Calculations on UAg<sub>2</sub>F<sub>6</sub> in P-62m with GGA-PBEsol yield a unit cell volume of 122.9 Å³ and a number of formula units Z of 1.
Calculations on PtWS<sub>2</sub>Se<sub>2</sub> in C2/m with rVV10 yield a unit cell volume (12 atoms) of 256.0 Å³.
Calculations on SnSbF in P-6m2 with PBE+D3(BJ) yield a unit cell volume of 61.25 Å³ and a number of atoms in the cell of 3.
Calculations on Hf2ZrTiO8 in Cm with GGA-PBEsol yield a unit cell volume of 318.8 Å³ and a number of formula units Z of 2.
With r2SCAN+rVV10, we obtain for LiSbS<sub>2</sub> in Pna2<sub>1</sub> a unit cell volume (Z = 4) of 328.3 Å³.
Calculations on dolomite-type MgSnB<sub>2</sub>O<sub>6</sub> with r2SCAN+rVV10 yield a volume of the conventional unit cell (hexagonal axes, 30 atoms) of 285.0 Å³.
Calculations on AlGa<sub>3</sub>P<sub>4</sub> in Amm2 with r2SCAN meta-GGA yield a unit-cell volume of 325.4 Å³, a number of formula units Z of 2 and a volume per atom of 20.34 Å³.
Calculations on Rh<sub>3</sub>Ta in P6<sub>3</sub>/mmc with MACE-MPA-0 (machine-learned potential) yield a cell volume V of 118.1 Å³, a number of formula units Z of 2 and a volume per atom of 14.76 Å³.
Calculations on CdPbTe<sub>2</sub>O<sub>6</sub> in Pm with MACE-MPA-0 (machine-learned potential) yield a volume of the conventional unit cell (Z = 1) of 169.2 Å³.
With PET-OMat-S (machine-learned potential), we obtain for Al<sub>4</sub>Mn in I4/m a unit-cell volume (Z = 2) of 144.7 Å³.
With GGA-PBE, we obtain for Fe<sub>2</sub>VB in Fm-3m a unit-cell volume (Z = 4) of 154.2 Å³.
Calculations on full-Heusler HfFe<sub>2</sub>Si with r2SCAN meta-GGA yield a unit cell volume of 200.3 Å³ and a number of formula units Z of 4.
With r2SCAN meta-GGA, we obtain for BaSiB<sub>2</sub>O<sub>6</sub> in Cc a volume of the conventional unit cell of 441.6 Å³ and a number of formula units Z of 4.
Calculations on Ti<sub>3</sub>WSi<sub>4</sub> in Pm with PET-MAD-S 1.6 (machine-learned potential) yield a unit-cell volume (8 atoms) of 115.3 Å³.
With SevenNet-l3i5 (machine-learned potential), we obtain for Sc<sub>2</sub>YN<sub>3</sub> in P-3m1 a volume of the unit cell (12 atoms) of 151.3 Å³ and a volume per atom of 12.61 Å³.
Calculations on Al<sub>3</sub>PtCoPdHf<sub>3</sub> in P-6 with GGA-PBEsol yield a unit cell volume of 147.4 Å³ and a number of formula units Z of 1.
With GGA-PBEsol, we obtain for Zr<sub>2</sub>SrPbO<sub>6</sub> in P4/mmm a unit cell volume of 141.4 Å³ and a number of atoms in the cell of 10.
With GGA-PBEsol, we obtain for Y2LuAuZn2 in P-3m1 a cell volume V (Z = 1) of 129.1 Å³.
With r2SCAN+rVV10, we obtain for Yb<sub>3</sub>GeO in Pnma a unit cell volume (Z = 4) of 399.0 Å³ and a volume per atom of 19.95 Å³.
With BLYP, we obtain for CoTa in P4/nmm (remark: doubtful) a unit cell volume (4 atoms) of 59.76 Å³.
With MACE-MPA-0 (machine-learned potential), we obtain for TiHfMg<sub>2</sub>P<sub>4</sub> in P-1 a conventional cell volume of 143.0 Å³ and a number of formula units Z of 1.
With r2SCAN meta-GGA, we obtain for γ-P3N5 in Imm2 a unit-cell volume of 148.9 Å³, a number of formula units Z of 2 and a volume per atom of 9.305 Å³.
With r2SCAN meta-GGA, we obtain for WMg<sub>2</sub>O<sub>5</sub> in Cmcm a unit-cell volume of 383.0 Å³ and a number of atoms in the cell of 32.
With PBE+D3(BJ), we obtain for 2H-tungsten(IV) selenide a volume of the conventional unit cell of 119.1 Å³ and a number of atoms in the cell of 6.
With DFT-LDA, we obtain for Li<sub>2</sub>NaSb in P6<sub>3</sub>mc a volume of the unit cell of 172.1 Å³ and a number of atoms in the cell of 8.
Calculations on Os<sub>3</sub>RuP<sub>2</sub>O<sub>10</sub> in C2/m with MACE-MPA-0 (machine-learned potential) yield a conventional cell volume of 372.8 Å³ and a number of atoms in the cell of 32.
Calculations on KH2PO4 in I-42d with r2SCAN meta-GGA yield a unit cell volume of 379.5 Å³ and a number of atoms in the cell of 32.
With r2SCAN meta-GGA, we obtain for FeNi<sub>2</sub>O<sub>4</sub> in Fd-3m a conventional cell volume (56 atoms) of 549.9 Å³ and a volume per atom of 9.820 Å³.
With r2SCAN meta-GGA, we obtain for HfTi2O6 in R-3m a volume of the conventional unit cell (hexagonal axes) of 345.6 Å³ and a number of formula units Z of 3.
Calculations on ZrGeTe<sub>4</sub> in Cmc2<sub>1</sub> with GGA-PBE yield a cell volume of 769.9 Å³ and a number of formula units Z of 4.
With r2SCAN meta-GGA, we obtain for Gd3O4F in I-4m2 a unit cell volume of 257.6 Å³, a number of atoms in the cell of 16 and a volume per atom of 16.10 Å³.
With r2SCAN+rVV10, we obtain for Ta7O17 in Pmmm a cell volume (48 atoms) of 882.7 Å³.